DFT results

- Ca₂EuLa₃Zn₃In₃ (Imm2): PBEsol+D3(BJ)+U (remark: another spin order may be lower) magnetic moment per formula unit 7.27 μB
- FeCo2Se4 (C2/m): DFT (PBEsol) (remark: other calculations of this phase find no net moment) magnetic moment per formula unit 1.32 μB
- Ca₈Mg (I4/mmm): DFT (r2SCAN) total spin moment 0.00 μB per formula unit
- ZrTi3N (Pm-3m): DFT (r2SCAN) total spin moment per formula unit 0.00 μB
- RbMnBrCl₃ (R3): DFT (r2SCAN) net moment per formula unit 4.00 μB
- In₂ZrBr₆ (Fm3̄m): HSEsol total magnetic moment per formula unit 0.00 μB
- ilmenite cobalt(II) titanate: DFT (r2SCAN) (remark: other calculations of this phase find no net moment) net magnetic moment 3.0 μB per formula unit
- LaBiO₂Cl₂ (P4mm): r²SCANh net magnetic moment 0.00 μB per formula unit
- Co15IrPt56 (P-31m): DFT (r2SCAN) magnetic moment 49.02 μB per formula unit
- CaNbN₂ (R3̄m): DFT (r2SCAN) total spin moment per formula unit 0.00 μB
- LiSbSe2 (Cm): DFT (r2SCAN) net moment per formula unit 0.00 μB
- Ti₂InN (R3̄m): DFT (r2SCAN) net magnetic moment 0.00 μB/formula unit
- Rh₂Pt₂Au (I4/mmm): DFT (r2SCAN) net magnetic moment 0.00 μB per formula unit
- SrHfAs₂ (R3̄m): DFT (r2SCAN) magnetic moment per formula unit 0.00 μB
- Li₅Hg₂Bi₅ (P4/mmm): r²SCAN+rVV10 net magnetic moment 0.00 μB per formula unit
- CaTi₂O₄ (Cmcm): r²SCAN+U net magnetic moment 0.00 μB per formula unit